## Au1 Ga1 Se2 (space group #33)
HSE06 results
cell volume: 409.0 Å³
number of formula units Z: 4
volume per atom: 25.56 Å³

## Ca3 O4 Zn1 (space group #65)
rigid-ion Morse (force field) results
cell volume (Z = 2): 201.2 Å³